At the r²SCAN level, Ti5Fe4Co in P4/mmm shows a magnetic moment of 0.1 μ_B/atom.
According to r²SCAN, Ga4AlAs5 in I-4m2 has a magnetic moment of 0.0 μ_B/atom.
At the r²SCAN level, Ti2VCoZnSi in Pc (remark: the magnetic order is undecided) shows a magnetic moment of 0.2 μ_B/atom.
According to r²SCAN, Sr2CuGe in P21/m has a magnetic moment of 0.1 μ_B/atom.
According to r²SCAN, Ti6Mn5In in Immm has a magnetic moment of 0.6 μ_B/atom.
According to r²SCAN, CdCrSnS4 in Imma has a magnetic moment of 0.3 μ_B/atom.
At the r2SCAN+rVV10 level, CsLiPuTe3 in Cmcm shows a magnetic moment of 0.0 μ_B/atom.
At the PBEsol level, FeGa in Pm-3m (on the lattice of FeAl) shows a magnetic moment of 0.3 μ_B/atom.
At the r2SCAN+rVV10 level, niobium diselenide (NbSe2) in P63/mmc shows a magnetic moment of 0.0 μ_B/atom.
At the WC level, TiFeNi2 in I4/mmm (with the lattice vectors of TiFePt2) (remark: doubtful) shows a magnetic moment of 0.6 μ_B/atom.
According to r²SCAN, Sc2Mo in C2/m has a magnetic moment of 0.2 μ_B/atom.
At the r²SCAN level, SrSnC in Ama2 shows a magnetic moment of 0.0 μ_B/atom.